r2SCAN+rVV10 gives orthorhombic lanthanum tin bismuth oxide (La4SnBiO) [Cmcm] a partial DOS of O 2p states at E_F per eV and O atom of 0.064.

r2SCAN predicts that rhombohedral Zr-Cu-In compound ZrCu8In3 [R3m] has a partial DOS of Zr 4d states at E_F per eV and Zr atom of 0.92, a partial DOS of Cu 3d states at E_F per eV and Cu atom of 0.075, a partial DOS of In 5s states at E_F per eV and In atom of 0.077 and a partial DOS of In 5p states at E_F per eV and In atom of 0.26.

r2SCAN gives RuPdGa2 [Fm-3m] a partial DOS of Ru 4d states at E_F per eV and Ru atom of 0.80, a partial DOS of Pd 4d states at E_F per eV and Pd atom of 0.29, a partial DOS of Ga 4s states at E_F per eV and Ga atom of 0.052 and a partial DOS of Ga 4p states at E_F per eV and Ga atom of 0.17.

r2SCAN predicts that tetragonal lutetium iridium germanide (Lu5Ir4Ge10) [P4/mbm] has a partial DOS of Lu 5d states at E_F per eV and Lu atom of 0.38, a partial DOS of Lu 4f states at E_F per eV and Lu atom of 0.003, a partial DOS of Ir 5d states at E_F per eV and Ir atom of 0.36, a partial DOS of Ge 4s states at E_F per eV and Ge atom of 0.029 and a partial DOS of Ge 4p states at E_F per eV and Ge atom of 0.22.

r2SCAN+rVV10 gives orthorhombic cesium calcium indium antimonide (Cs2CaInSb2) [Ibam] a partial DOS of Ca 3d states at E_F per eV and Ca atom of 0.12, a partial DOS of In 5s states at E_F per eV and In atom of 0.39, a partial DOS of In 5p states at E_F per eV and In atom of 0.059, a partial DOS of Sb 5s states at E_F per eV and Sb atom of 0.013 and a partial DOS of Sb 5p states at E_F per eV and Sb atom of 0.26.

r2SCAN gives tetragonal Rh-Ir-Pt compound Rh4IrPt4 [I4/mmm] a partial DOS of Rh 4d states at E_F per eV and Rh atom of 1.89, a partial DOS of Ir 5d states at E_F per eV and Ir atom of 1.73 and a partial DOS of Pt 5d states at E_F per eV and Pt atom of 1.11.

r2SCAN gives tetragonal Sr-Pt-Au-In compound Sr2PtAu3In4 [P-4m2] a partial DOS of Sr 4d states at E_F per eV and Sr atom of 0.50, a partial DOS of Pt 5d states at E_F per eV and Pt atom of 0.27, a partial DOS of Au 5d states at E_F per eV and Au atom of 0.086, a partial DOS of In 5s states at E_F per eV and In atom of 0.062 and a partial DOS of In 5p states at E_F per eV and In atom of 0.58.

r2SCAN gives orthorhombic Sc-Pt-Al compound Sc2Pt6Al15 [Cmcm] a partial DOS of Sc 3d states at E_F per eV and Sc atom of 0.88, a partial DOS of Pt 5d states at E_F per eV and Pt atom of 0.11 and a partial DOS of Al 3p states at E_F per eV and Al atom of 0.23.

r2SCAN predicts that tetragonal La-Au-Ga-Al compound LaAu4GaAl8 [I4/mmm] has a partial DOS of La 5d states at E_F per eV and La atom of 0.53, a partial DOS of La 4f states at E_F per eV and La atom of 0.097, a partial DOS of Au 5d states at E_F per eV and Au atom of 0.052, a partial DOS of Ga 4s states at E_F per eV and Ga atom of 0.022, a partial DOS of Ga 4p states at E_F per eV and Ga atom of 0.28 and a partial DOS of Al 3p states at E_F per eV and Al atom of 0.25.

r2SCAN predicts that hexagonal Zr-Ta-Pt compound Zr9Ta4Pt [P6_3/mmc] has a partial DOS of Zr 4d states at E_F per eV and Zr atom of 1.04, a partial DOS of Ta 5d states at E_F per eV and Ta atom of 0.93 and a partial DOS of Pt 5d states at E_F per eV and Pt atom of 0.30.

r2SCAN predicts that V6CrAl [Pm-3] has a partial DOS of V 3d states at E_F per eV and V atom of 0.91, a partial DOS of Cr 3d states at E_F per eV and Cr atom of 0.46 and a partial DOS of Al 3p states at E_F per eV and Al atom of 0.082.

r2SCAN predicts that tetragonal Nb-Ga-Al compound Nb5Ga2Al [I4/mcm] has a partial DOS of Nb 4d states at E_F per eV and Nb atom of 0.75, a partial DOS of Ga 4s states at E_F per eV and Ga atom of 0.017, a partial DOS of Ga 4p states at E_F per eV and Ga atom of 0.18 and a partial DOS of Al 3p states at E_F per eV and Al atom of 0.19.

r2SCAN predicts that tetragonal calcium gold zinc germanide (Ca2Au4ZnGe3) [P-4m2] has a partial DOS of Ca 3d states at E_F per eV and Ca atom of 0.39, a partial DOS of Au 5d states at E_F per eV and Au atom of 0.12, a partial DOS of Zn 3d states at E_F per eV and Zn atom of 0.007, a partial DOS of Ge 4s states at E_F per eV and Ge atom of 0.049 and a partial DOS of Ge 4p states at E_F per eV and Ge atom of 0.51.

r2SCAN predicts that hexagonal Zr3NiPdAuAl3 [P-6] has a partial DOS of Zr 4d states at E_F per eV and Zr atom of 0.94, a partial DOS of Ni 3d states at E_F per eV and Ni atom of 0.25, a partial DOS of Pd 4d states at E_F per eV and Pd atom of 0.21, a partial DOS of Au 5d states at E_F per eV and Au atom of 0.11 and a partial DOS of Al 3p states at E_F per eV and Al atom of 0.25.

r2SCAN+rVV10 predicts that monoclinic Y5GeTe5 [C2/m] has a partial DOS of Y 4d states at E_F per eV and Y atom of 0.41, a partial DOS of Ge 4s states at E_F per eV and Ge atom of 0.001, a partial DOS of Ge 4p states at E_F per eV and Ge atom of 0.070, a partial DOS of Te 5s states at E_F per eV and Te atom of 0.001 and a partial DOS of Te 5p states at E_F per eV and Te atom of 0.040.

r2SCAN predicts that orthorhombic niobium molybdenum carbide (NbMoC) [Fdd2] has a partial DOS of Nb 4d states at E_F per eV and Nb atom of 0.55, a partial DOS of Mo 4d states at E_F per eV and Mo atom of 0.70 and a partial DOS of C 2p states at E_F per eV and C atom of 0.069.

r2SCAN gives rhombohedral Hf-Fe-Sn compound Hf3Fe8Sn [R3m] a partial DOS of Hf 5d states at E_F per eV and Hf atom of 0.29, a partial DOS of Fe 3d states at E_F per eV and Fe atom of 0.31, a partial DOS of Sn 5s states at E_F per eV and Sn atom of 0.023 and a partial DOS of Sn 5p states at E_F per eV and Sn atom of 0.27.

r2SCAN+rVV10 predicts that SrZnSb2 [P4/nmm] has a partial DOS of Sr 4d states at E_F per eV and Sr atom of 0.13, a partial DOS of Zn 3d states at E_F per eV and Zn atom of 0.001, a partial DOS of Sb 5s states at E_F per eV and Sb atom of 0.017 and a partial DOS of Sb 5p states at E_F per eV and Sb atom of 0.15.

r2SCAN+U+rVV10 gives monoclinic copper rhodium bromide (Cu2RhBr6) [C2/m] a partial DOS of Cu 3d states at E_F per eV and Cu atom of 1.10, a partial DOS of Rh 4d states at E_F per eV and Rh atom of 0.17 and a partial DOS of Br 4p states at E_F per eV and Br atom of 0.35.

r2SCAN predicts that monoclinic scandium titanium nitride (Sc5TiN6) [C2/m] has a partial DOS of Sc 3d states at E_F per eV and Sc atom of 0.18, a partial DOS of Ti 3d states at E_F per eV and Ti atom of 0.51 and a partial DOS of N 2p states at E_F per eV and N atom of 0.045.

r2SCAN gives monoclinic scandium hafnium tin carbide (Sc4Hf2Sn3C3) [C2/c] a partial DOS of Sc 3d states at E_F per eV and Sc atom of 0.44, a partial DOS of Hf 5d states at E_F per eV and Hf atom of 0.45, a partial DOS of Sn 5s states at E_F per eV and Sn atom of 0.026, a partial DOS of Sn 5p states at E_F per eV and Sn atom of 0.20 and a partial DOS of C 2p states at E_F per eV and C atom of 0.035.

r2SCAN+rVV10 predicts that orthorhombic HoTe3 (holmium tritelluride) [Cmcm] has a partial DOS of Ho 5d states at E_F per eV and Ho atom of 0.037, a partial DOS of Te 5s states at E_F per eV and Te atom of 0.017 and a partial DOS of Te 5p states at E_F per eV and Te atom of 0.23.

r2SCAN+rVV10 predicts that Ag2TeSe [Cm] has a partial DOS of Ag 4d states at E_F per eV and Ag atom of 0.056, a partial DOS of Te 5s states at E_F per eV and Te atom of 0.011, a partial DOS of Te 5p states at E_F per eV and Te atom of 0.35 and a partial DOS of Se 4p states at E_F per eV and Se atom of 0.24.

r2SCAN predicts that trigonal Ca-In-Sn compound CaIn6Sn2 [P-3m1] has a partial DOS of Ca 3d states at E_F per eV and Ca atom of 0.27, a partial DOS of In 5s states at E_F per eV and In atom of 0.12, a partial DOS of In 5p states at E_F per eV and In atom of 0.28, a partial DOS of Sn 5s states at E_F per eV and Sn atom of 0.074 and a partial DOS of Sn 5p states at E_F per eV and Sn atom of 0.38.

r2SCAN gives orthorhombic zirconium zinc antimonide (ZrZnSb2) [Amm2] a partial DOS of Zr 4d states at E_F per eV and Zr atom of 0.80, a partial DOS of Zn 3d states at E_F per eV and Zn atom of 0.018, a partial DOS of Sb 5s states at E_F per eV and Sb atom of 0.028 and a partial DOS of Sb 5p states at E_F per eV and Sb atom of 0.51.

r2SCAN predicts that SmFeSi [P4/nmm] has a partial DOS of Sm 5d states at E_F per eV and Sm atom of 0.90, a partial DOS of Fe 3d states at E_F per eV and Fe atom of 0.83 and a partial DOS of Si 3p states at E_F per eV and Si atom of 0.13.

r2SCAN gives tetragonal La2Pd4Ge3As [P4mm] a partial DOS of As 4p states at E_F per eV and As atom of 0.22.

r2SCAN gives orthorhombic titanium niobium germanide (Ti3Nb2Ge4) [Pnma] a partial DOS of Ti 3d states at E_F per eV and Ti atom of 0.46, a partial DOS of Nb 4d states at E_F per eV and Nb atom of 0.41, a partial DOS of Ge 4s states at E_F per eV and Ge atom of 0.005 and a partial DOS of Ge 4p states at E_F per eV and Ge atom of 0.057.

r2SCAN predicts that tetragonal Y-Mn-Pd compound Y3MnPd12 [P4/mmm] has a partial DOS of Y 4d states at E_F per eV and Y atom of 0.41, a partial DOS of Mn 3d states at E_F per eV and Mn atom of 0.27 and a partial DOS of Pd 4d states at E_F per eV and Pd atom of 0.43.

r2SCAN gives hexagonal Gd-Rh-Au-In compound Gd3RhAu2In3 [P-62m] a partial DOS of Gd 5d states at E_F per eV and Gd atom of 0.68, a partial DOS of Gd 4f states at E_F per eV and Gd atom of 0.040, a partial DOS of Rh 4d states at E_F per eV and Rh atom of 0.49, a partial DOS of Au 5d states at E_F per eV and Au atom of 0.057, a partial DOS of In 5s states at E_F per eV and In atom of 0.026 and a partial DOS of In 5p states at E_F per eV and In atom of 0.52.

r2SCAN+rVV10 gives orthorhombic Mg-Zn-Bi compound Mg2ZnBi2 [Ibam] a partial DOS of Zn 3d states at E_F per eV and Zn atom of 0.006, a partial DOS of Bi 6s states at E_F per eV and Bi atom of 0.007 and a partial DOS of Bi 6p states at E_F per eV and Bi atom of 0.27.

r2SCAN gives MgPt6Ga8 [R-3] a partial DOS of Pt 5d states at E_F per eV and Pt atom of 0.14, a partial DOS of Ga 4s states at E_F per eV and Ga atom of 0.048 and a partial DOS of Ga 4p states at E_F per eV and Ga atom of 0.18.